First-principles data

## Ni9Zn3B2C3 (space group P-62m, no. 189)
PBE results
conventional cell volume: 163.4 Å³
number of formula units Z: 1
volume per atom: 9.610 Å³

## Sc7YN8 (space group C2/m, no. 12)
PET-OMat-S (machine-learned potential) results
unit cell volume (Z = 2): 382.2 Å³

## LuBi2O4Br (space group P4/mmm, no. 123)
PET-OMat-S+D3(BJ) (machine-learned potential) results
unit cell volume (8 atoms): 134.5 Å³

## RbCdBiBrCl5 (space group P1, no. 1)
r²SCAN results
volume of the unit cell (9 atoms): 307.9 Å³
volume per atom: 34.21 Å³

## O3-NaTiO2
r²SCAN results
volume of the conventional unit cell (hexagonal axes, 12 atoms): 127.4 Å³
volume per atom: 10.62 Å³

## Fe5Co2Pd2Pt (space group Amm2, no. 38)
PBEsol results
unit-cell volume (20 atoms): 250.1 Å³

## Mo6Mn4CoPd (space group I4/mmm, no. 139)
r²SCAN results
cell volume V: 323.9 Å³
number of atoms in the cell: 24
volume per atom: 13.50 Å³

## ordered Zr0.5Ti0.5Se2 (space group P2_1/m, no. 11)
SevenNet-l3i5 (machine-learned potential) results
unit cell volume: 270.2 Å³
number of atoms in the cell: 12

## CsTl2InCl6 (space group R3, no. 146)
PBEsol results
cell volume V (hexagonal axes, 30 atoms): 1028 Å³

## hexagonal NiS
r²SCAN results
cell volume V (4 atoms): 52.60 Å³

## PrNiGe3 (space group Cmmm, no. 65)
r²SCAN results
unit cell volume: 378.6 Å³
number of atoms in the cell: 20

## LiPrZn2Al2 (space group Cmmm, no. 65)
r²SCAN results
conventional cell volume: 220.8 Å³
number of atoms in the cell: 12
volume per atom: 18.40 Å³

## Ti2GeO6 (space group C222, no. 21)
PBEsol results
unit cell volume (Z = 2): 338.4 Å³

## Cu5Zn4Al (space group P4/mmm, no. 123)
r²SCAN results
unit cell volume: 125.2 Å³
number of formula units Z: 1

## MgSe (space group P4_2/mnm, no. 136)
LDA results
unit cell volume: 212.0 Å³
number of formula units Z: 4

## B2 RhAl (space group Pm-3m)
r2SCAN+SOC results
cell volume: 26.42 Å³
number of formula units Z: 1

## BaAgZn6 (space group P4/mmm, no. 123)
PET-OMat-S (machine-learned potential) results
unit cell volume (8 atoms): 170.5 Å³

## Nb4N3 (space group P-3m1, no. 164)
PBEsol results
unit cell volume (Z = 1): 82.67 Å³

## K4SmNp3O12 (space group P-1, no. 2)
r2SCAN+U results
cell volume V: 317.2 Å³
number of atoms in the cell: 20

## Mg3Ga (space group Pm-3m, no. 221)
rMS-RPBEl results
volume of the unit cell (4 atoms): 84.61 Å³
volume per atom: 21.15 Å³

## Zr3Pb2C2 (space group R-3m, no. 166)
r2SCAN+rVV10 results
unit-cell volume (hexagonal axes): 385.4 Å³
number of formula units Z: 3
volume per atom: 18.35 Å³

## PdInF5 (space group P63/mmc)
r²SCAN results
unit cell volume: 165.2 Å³
number of formula units Z: 2

## CdCl2 (space group P-3m1)
LDA results
cell volume: 199.4 Å³
number of formula units Z: 3
volume per atom: 22.16 Å³

## Tl2U2O7 (space group Imma, no. 74)
r²SCAN results
cell volume V (44 atoms): 774.8 Å³

## Tl4Y3PaTe8 (space group R-3m)
r2SCAN+rVV10 results
volume of the conventional unit cell (hexagonal axes, 48 atoms): 1650 Å³
volume per atom: 34.38 Å³

## TaNi4Al5 (space group P4/mmm, no. 123)
MACE-MPA-0 (machine-learned potential) results
unit cell volume (Z = 1): 128.7 Å³

## PdAuZn (space group I4mm, no. 107)
r2SCAN+rVV10 results
cell volume: 89.82 Å³
number of atoms in the cell: 6

## Lu3As2Te (space group Immm, no. 71)
r2SCAN+rVV10 results
conventional cell volume (Z = 2): 288.0 Å³

## NbMo3 (space group Fm-3m, no. 225)
r²SCAN results
cell volume V (Z = 4): 258.2 Å³

## BaYbIn2Sn2 (space group P-6m2)
r²SCAN results
volume of the unit cell (Z = 1): 188.8 Å³

## Ca5LaIn3 (space group P6_3/mcm, no. 193)
r²SCAN results
volume of the unit cell (18 atoms): 577.1 Å³

## FeCo3Pd3 (space group Cm, no. 8)
PBEsol results
unit cell volume (14 atoms): 175.5 Å³